We ran GGA-PBEsol on orthorhombic lithium orthoantimonate (Li3SbO4) (Pmn2_1, orthorhombic) (at 3 GPa) and found that its hole mass (harmonic mean over directions) is 1.120 m_e. When hexagonal Li2Rh4Bi3 (P6_3/mcm, hexagonal) is calculated with r²SCAN+rVV10, the largest atomic moment is 0.39 μB, the magnetisation is 0.04 T, the size of the spin polarisation at Fermi level is 25 % and the lead of parallel spins over the best other order is 8.7 meV per magnetic atom.